Computed values

| Compound | Space group | Method | Remark | Result |
|---|---|---|---|---|
| monoclinic Cs$_{6}$Ge$_{3}$Br$_{2}$Cl$_{10}$ | #8 | r²SCAN+rVV10 | - | volume of the conventional unit cell (42 atoms) 1463 Å³ |
| tetragonal Al$_{4}$Rh$_{3}$Ru | #123 | MACE-MPA-0 (machine-learned potential) | - | volume of the conventional unit cell 108.0 Å³; number of formula units Z 1; volume per atom 13.50 Å³ |
| orthorhombic BiSrK | #62 | r²SCAN+rVV10 | - | volume of the conventional unit cell (Z = 4) 492.4 Å³ |
| Li2HgGeS2Se2 | C2 | DFT-r2SCAN | - | volume of the conventional unit cell 365.8 Å³; number of atoms in the cell 16; volume per atom 22.86 Å³ |
| BaSrCu6O8 | Immm | DFT-PBEsol | doubtful | volume of the conventional unit cell 444.9 Å³; number of formula units Z 2; volume per atom 13.90 Å³ |
| rhombohedral SnAlMo$_{3}$Nb$_{3}$ | #146 | DFT-r2SCAN | - | volume of the conventional unit cell (hexagonal axes) 405.4 Å³; number of formula units Z 3; volume per atom 16.89 Å³ |
| hexagonal Al$_{2}$ScN$_{3}$ | #187 | DFT-PBEsol | - | volume of the conventional unit cell 132.3 Å³; number of formula units Z 2 |
| cubic ZrBa$_{2}$GeO$_{6}$ | #225 | DFT-PBEsol | - | volume of the conventional unit cell (40 atoms) 525.2 Å³ |
| tetragonal ZnAu$_{2}$GeSe$_{4}$ | #82 | DFT-r2SCAN | - | volume of the conventional unit cell (Z = 2) 391.8 Å³ |
| tetragonal NbTa$_{2}$C$_{3}$ | #139 | PET-OMat-S (machine-learned potential) | - | volume of the conventional unit cell 135.6 Å³; number of atoms in the cell 12 |
| YScInN3 | Imm2 | DFT-PBEsol | - | volume of the conventional unit cell 152.6 Å³; number of formula units Z 2 |
| cubic Ga$_{3}$Mg | #221 | HISS+SOC | - | volume of the conventional unit cell 71.63 Å³; number of formula units Z 1 |
| wurtzite CdS | - | PBE+D3(BJ) | - | volume of the conventional unit cell (Z = 2) 100.7 Å³; volume per atom 25.17 Å³ |
| cubic As$_{2}$O$_{3}$ | #220 | DFT-r2SCAN | - | volume of the conventional unit cell (40 atoms) 648.4 Å³ |
| tetragonal GaInHgS$_{4}$ | #82 | DFT-r2SCAN | - | volume of the conventional unit cell 348.0 Å³; number of formula units Z 2; volume per atom 24.86 Å³ |
| theta-Ni2Si | P63/mmc | DFT-PBEsol | - | volume of the conventional unit cell (Z = 2) 63.71 Å³; volume per atom 10.62 Å³ |
| hexagonal Zn$_{3}$Cu$_{2}$IrZr$_{3}$ | #189 | BEEF-vdW | - | volume of the conventional unit cell 150.9 Å³; number of formula units Z 1 |
| trigonal Zn$_{2}$GeSe$_{3}$ | #156 | rev-vdW-DF2 | - | volume of the conventional unit cell (6 atoms) 154.3 Å³; volume per atom 25.71 Å³ |
| cubic Bi$_{2}$Ca$_{3}$Si$_{3}$O$_{12}$ | #230 | DFT-r2SCAN | - | volume of the conventional unit cell (Z = 8) 2053 Å³; volume per atom 12.83 Å³ |
| Cu2HgGeS3Te | Cm | r²SCAN-L | - | volume of the conventional unit cell (Z = 2) 356.2 Å³; volume per atom 22.26 Å³ |
| monoclinic PbAg$_{2}$Cl$_{6}$ | #15 | r²SCAN+rVV10 | - | volume of the conventional unit cell 915.1 Å³; number of atoms in the cell 36 |
| BaSrCaH2S2 | I4mm | DFT-r2SCAN | - | volume of the conventional unit cell 326.5 Å³; number of formula units Z 2 |
| hexagonal MoP | #187 | DFT-r2SCAN | - | volume of the conventional unit cell 28.84 Å³; number of formula units Z 1 |
| A15 SnV$_{3}$ | #223 | r²SCAN+D4 | - | volume of the conventional unit cell 125.8 Å³; number of atoms in the cell 8; volume per atom 15.72 Å³ |